DFT results

Compound	Symmetry	Method	Remark	Result
Pd5AuCu2	I4/mmm	EAM (force field)	-	unit cell volume (Z = 2) 229.9 Å³
V2FeNi3	P4/mmm	GGA-PBEsol	-	unit cell volume 67.10 Å³; number of formula units Z 1
Sn4PbS3Te2	R3m	GGA-PBE	-	unit cell volume (hexagonal axes, Z = 3) 856.2 Å³
NaFe2PN4	Pmn21	r²SCAN	-	cell volume (Z = 2) 179.2 Å³
Ca6AuSiN2	Fm-3m	SCAN	-	unit cell volume 880.1 Å³; number of formula units Z 4; volume per atom 22.00 Å³
Zn2Ni12CuAg	Cmmm	r²SCAN	-	unit-cell volume 361.1 Å³; number of atoms in the cell 32
Fe3ReO8	P1	r²SCAN	-	unit cell volume (12 atoms) 225.8 Å³
IrInSn	F-43m	r²SCAN	-	cell volume V (12 atoms) 255.5 Å³; volume per atom 21.29 Å³
Ba2LaSbO6	R-3	r²SCAN	-	cell volume V (hexagonal axes, 30 atoms) 484.8 Å³
La2CoNiSe6	R-3	PET-OMat-S (machine-learned potential)	-	unit-cell volume (hexagonal axes, 30 atoms) 647.0 Å³; volume per atom 21.57 Å³
CoAu5	Cmmm	r²SCAN+rVV10	not the ground state	unit-cell volume 197.6 Å³; number of formula units Z 2; volume per atom 16.47 Å³
CdZn5O6	P3m1	SevenNet-0 (machine-learned potential)	-	unit cell volume 157.3 Å³; number of atoms in the cell 12